Q: What does DFT-r2SCAN give for tetragonal Cu4TeSeS2 in I-4?
A: The E above hull is 19 meV per atom, the cohesive energy (E_coh) is 3.49 eV/atom, the electronic density of states at the Fermi level N(EF) is 0.71 per eV per atom, the band value of the electronic specific heat coefficient is 13.36 mJ/(mol K²), the density is 5.55 g/cc and the formation energy E_f calculated with spin–orbit coupling (SOC) is -0.205 eV/atom.

Q: What does r2SCAN+rVV10 give for rhombohedral BiPt4Te8 in R-3m?
A: The E above hull is 128 meV per atom, the cohesive energy (E_coh) is 3.90 eV/atom, the electronic density of states at the Fermi level N(EF) is 0.36 per eV per atom, the band value of the electronic specific heat coefficient is 11.2 mJ/(mol K²), the density is 8.56 g/cc and the formation energy E_f calculated with spin–orbit coupling (SOC) is -0.257 eV/atom.

Q: What does DFT-r2SCAN give for SrCa4Pd2 in P21/m?
A: The E above hull is 53 meV per atom, the cohesive energy (E_coh) is 3.03 eV/atom, the electronic density of states at the Fermi level N(EF) is 0.49 per eV per atom, the band value of the electronic specific heat coefficient is 8.05 mJ/(mol K²) and the density is 3.50 g/cc.

Q: What does DFT-r2SCAN give for SrAu4Ga2Al in R-3m?
A: The E above hull is 86 meV per atom, the cohesive energy (E_coh) is 3.54 eV/atom, the electronic density of states at the Fermi level N(EF) is 0.28 per eV per atom, the band value of the electronic specific heat coefficient is 5.28 mJ/(mol K²), the density is 10.72 g/cc and the formation energy E_f calculated with spin–orbit coupling (SOC) is -0.460 eV/atom.

Task: estimate the DFT-r2SCAN result for orthorhombic Hf3Ir2Zn in Cmmm.
Answer: E above hull 77 meV per atom, cohesive energy (E_coh) 6.54 eV/atom, electronic density of states at the Fermi level N(EF) 0.62 per eV per atom, band value of the electronic specific heat coefficient 8.76 mJ/(mol K²), density 15.6 g/cc and formation energy E_f calculated with spin–orbit coupling (SOC) -0.746 eV/atom

Q: What does r2SCAN+rVV10 give for rhombohedral SmAm4Se5 in R-3m (remark: 4f levels left out)?
A: The E above hull is 2 meV per atom, the electronic density of states at the Fermi level N(EF) is 0.28 per eV per atom, the band value of the electronic specific heat coefficient is 6.7 mJ/(mol K²), the density is 9.52 g/cc and the net moment of the non-4f electrons is 27.80 μB per formula unit.

Task: estimate the DFT-r2SCAN result for orthorhombic Co3RhPt4 in Pmma.
Answer: E above hull 26 meV per atom, cohesive energy (E_coh) 5.39 eV/atom, electronic density of states at the Fermi level N(EF) 0.80 per eV per atom, band value of the electronic specific heat coefficient 15.12 mJ/(mol K²), density 15.98 g/cc and formation energy E_f calculated with spin–orbit coupling (SOC) -0.093 eV/atom

Q: What does DFT-r2SCAN give for monoclinic La3Cu2Al4 in C2/m?
A: The E above hull is 78 meV per atom, the cohesive energy (E_coh) is 4.14 eV/atom, the electronic density of states at the Fermi level N(EF) is 0.64 per eV per atom, the band value of the electronic specific heat coefficient is 13.59 mJ/(mol K²) and the density is 5.20 g/cc.

Task: estimate the DFT-r2SCAN result for orthorhombic NiPS in Pca21.
Answer: E above hull 28 meV per atom, cohesive energy (E_coh) 4.09 eV/atom, electronic density of states at the Fermi level N(EF) 0.32 per eV per atom, band value of the electronic specific heat coefficient 2.28 mJ/(mol K²) and density 4.73 g/cc

Task: estimate the DFT-r2SCAN result for rhombohedral Pt3Zn3Ga in R-3m.
Answer: E above hull 80 meV per atom, cohesive energy (E_coh) 4.00 eV/atom, electronic density of states at the Fermi level N(EF) 0.26 per eV per atom, band value of the electronic specific heat coefficient 4.27 mJ/(mol K²), density 12.91 g/cc and formation energy E_f calculated with spin–orbit coupling (SOC) -0.497 eV/atom

Task: estimate the DFT-r2SCAN result for orthorhombic Pd8Zn2Se in Immm.
Answer: E above hull 55 meV per atom, cohesive energy (E_coh) 3.77 eV/atom, electronic density of states at the Fermi level N(EF) 0.36 per eV per atom, band value of the electronic specific heat coefficient 9.3 mJ/(mol K²) and density 10.49 g/cc

Q: What does DFT-r2SCAN give for cubic Sr3Pt4Al4 in I-43m?
A: The E above hull is 21 meV per atom, the cohesive energy (E_coh) is 4.84 eV/atom, the electronic density of states at the Fermi level N(EF) is 0.46 per eV per atom, the band value of the electronic specific heat coefficient is 12.0 mJ/(mol K²), the density is 7.89 g/cc and the formation energy E_f calculated with spin–orbit coupling (SOC) is -0.959 eV/atom.

Task: estimate the DFT-r2SCAN result for tetragonal TiNiIn5 in P4/mmm.
Answer: E above hull 92 meV per atom, cohesive energy (E_coh) 3.17 eV/atom, electronic density of states at the Fermi level N(EF) 0.33 per eV per atom, band value of the electronic specific heat coefficient 5.39 mJ/(mol K²) and density 7.88 g/cc

Task: estimate the DFT-r2SCAN result for TaMn4Ir in F-43m.
Answer: E above hull 174 meV per atom, cohesive energy (E_coh) 4.78 eV/atom, electronic density of states at the Fermi level N(EF) 0.60 per eV per atom, band value of the electronic specific heat coefficient 8.52 mJ/(mol K²), density 12.1 g/cc and formation energy E_f calculated with spin–orbit coupling (SOC) -0.117 eV/atom

Task: estimate the DFT-r2SCAN result for Pd5Pt in Cmmm.
Answer: E above hull 4 meV per atom, cohesive energy (E_coh) 4.38 eV/atom, electronic density of states at the Fermi level N(EF) 1.44 per eV per atom, band value of the electronic specific heat coefficient 20.34 mJ/(mol K²), density 13.41 g/cc and formation energy E_f calculated with spin–orbit coupling (SOC) -0.017 eV/atom

Q: What does DFT-r2SCAN give for tetragonal Fe2NiIr5 in I4/mmm?
A: The E above hull is 42 meV per atom, the cohesive energy (E_coh) is 6.28 eV/atom, the electronic density of states at the Fermi level N(EF) is 0.80 per eV per atom, the band value of the electronic specific heat coefficient is 15.04 mJ/(mol K²), the density is 17.56 g/cc and the formation energy E_f calculated with spin–orbit coupling (SOC) is -0.082 eV/atom.

Q: What does DFT-r2SCAN give for Rh6In2C in P4/mmm?
A: The E above hull is 64 meV per atom, the cohesive energy (E_coh) is 5.20 eV/atom, the electronic density of states at the Fermi level N(EF) is 0.90 per eV per atom, the band value of the electronic specific heat coefficient is 18.99 mJ/(mol K²) and the density is 11.09 g/cc.

Task: estimate the DFT-r2SCAN result for tetragonal Sr2Pt4AlGe3 in P-4m2.
Answer: E above hull 42 meV per atom, cohesive energy (E_coh) 5.06 eV/atom, electronic density of states at the Fermi level N(EF) 0.49 per eV per atom, band value of the electronic specific heat coefficient 11.5 mJ/(mol K²), density 10.18 g/cc and formation energy E_f calculated with spin–orbit coupling (SOC) -0.887 eV/atom

Task: estimate the DFT-r2SCAN result for tetragonal Ti2Ni2PtCuAl2 in P-4m2.
Answer: E above hull 44 meV per atom, cohesive energy (E_coh) 5.09 eV/atom, electronic density of states at the Fermi level N(EF) 0.57 per eV per atom, band value of the electronic specific heat coefficient 10.72 mJ/(mol K²), density 8.13 g/cc and formation energy E_f calculated with spin–orbit coupling (SOC) -0.656 eV/atom

Q: What does DFT-r2SCAN give for MgZr2TiC in P4/mmm?
A: The E above hull is 68 meV per atom, the cohesive energy (E_coh) is 5.47 eV/atom, the electronic density of states at the Fermi level N(EF) is 0.29 per eV per atom, the band value of the electronic specific heat coefficient is 3.45 mJ/(mol K²) and the density is 4.91 g/cc.

Task: estimate the DFT-r2SCAN result for Ti3GaC in P2/m.
Answer: E above hull 112 meV per atom, cohesive energy (E_coh) 5.55 eV/atom, electronic density of states at the Fermi level N(EF) 0.56 per eV per atom, band value of the electronic specific heat coefficient 6.60 mJ/(mol K²) and density 5.19 g/cc

Task: estimate the DFT-r2SCAN result for tetragonal CrCuAu6 in P4/mmm.
Answer: E above hull 29 meV per atom, cohesive energy (E_coh) 3.53 eV/atom, electronic density of states at the Fermi level N(EF) 0.28 per eV per atom, band value of the electronic specific heat coefficient 5.28 mJ/(mol K²), density 16.24 g/cc and formation energy E_f calculated with spin–orbit coupling (SOC) -0.049 eV/atom

Task: estimate the DFT-r2SCAN result for orthorhombic YHfRh in Pnma.
Answer: E above hull 0.0 meV per atom, cohesive energy (E_coh) 5.98 eV/atom, electronic density of states at the Fermi level N(EF) 0.81 per eV per atom, band value of the electronic specific heat coefficient 5.73 mJ/(mol K²), density 9.30 g/cc and formation energy E_f calculated with spin–orbit coupling (SOC) -0.678 eV/atom

Q: What does DFT-r2SCAN give for tetragonal Ca2Ru2SnSi in P4mm?
A: The E above hull is 70 meV per atom, the cohesive energy (E_coh) is 4.69 eV/atom, the electronic density of states at the Fermi level N(EF) is 0.34 per eV per atom, the band value of the electronic specific heat coefficient is 4.86 mJ/(mol K²), the density is 5.40 g/cc and the formation energy E_f calculated with spin–orbit coupling (SOC) is -0.573 eV/atom.

Q: What does DFT-r2SCAN give for Na3Cr2ZrS6 in C2/m?
A: The E above hull is 34 meV per atom, the cohesive energy (E_coh) is 4.20 eV/atom, the electronic density of states at the Fermi level N(EF) is 0.38 per eV per atom, the band value of the electronic specific heat coefficient is 10.9 mJ/(mol K²) and the density is 3.32 g/cc.

Q: What does DFT-r2SCAN give for tetragonal Rh5Ga4Ge in P4/mmm?
A: The E above hull is 63 meV per atom, the cohesive energy (E_coh) is 4.87 eV/atom, the electronic density of states at the Fermi level N(EF) is 0.36 per eV per atom, the band value of the electronic specific heat coefficient is 8.5 mJ/(mol K²) and the density is 10.51 g/cc.

Q: What does DFT-r2SCAN give for orthorhombic Mg11Pd4Pt9 in Cmmm?
A: The E above hull is 53 meV per atom, the cohesive energy (E_coh) is 4.38 eV/atom, the electronic density of states at the Fermi level N(EF) is 0.22 per eV per atom, the band value of the electronic specific heat coefficient is 12.2 mJ/(mol K²), the density is 10.86 g/cc and the formation energy E_f calculated with spin–orbit coupling (SOC) is -0.748 eV/atom.

Task: estimate the r2SCAN+rVV10 result for orthorhombic Ba4InBi8 in Pmm2.
Answer: E above hull 62 meV per atom, cohesive energy (E_coh) 3.16 eV/atom, electronic density of states at the Fermi level N(EF) 0.36 per eV per atom, band value of the electronic specific heat coefficient 10.9 mJ/(mol K²), density 8.20 g/cc and formation energy E_f calculated with spin–orbit coupling (SOC) -0.719 eV/atom

Q: What does DFT-r2SCAN give for orthorhombic Sc6Cu5Zn in Cmmm?
A: The E above hull is 3 meV per atom, the cohesive energy (E_coh) is 4.05 eV/atom, the electronic density of states at the Fermi level N(EF) is 0.61 per eV per atom, the band value of the electronic specific heat coefficient is 17.2 mJ/(mol K²) and the density is 5.25 g/cc.

Task: estimate the DFT-r2SCAN result for orthorhombic Ca5LaAg6 in Cmmm.
Answer: E above hull 25 meV per atom, cohesive energy (E_coh) 2.91 eV/atom, electronic density of states at the Fermi level N(EF) 0.72 per eV per atom, band value of the electronic specific heat coefficient 20.4 mJ/(mol K²) and density 5.36 g/cc

Q: What does DFT-r2SCAN give for Sc3ZnC in Pm-3m?
A: The E above hull is 9 meV per atom, the cohesive energy (E_coh) is 4.75 eV/atom, the electronic density of states at the Fermi level N(EF) is 0.59 per eV per atom, the band value of the electronic specific heat coefficient is 6.95 mJ/(mol K²) and the density is 3.89 g/cc.

Q: What does r2SCAN+rVV10 give for monoclinic KPu4S8 in C2/m?
A: The E above hull is 114 meV per atom, the cohesive energy (E_coh) is 4.88 eV/atom, the electronic density of states at the Fermi level N(EF) is 0.88 per eV per atom, the band value of the electronic specific heat coefficient is 26.9 mJ/(mol K²), the density is 5.03 g/cc and the formation energy E_f calculated with spin–orbit coupling (SOC) is -1.792 eV/atom.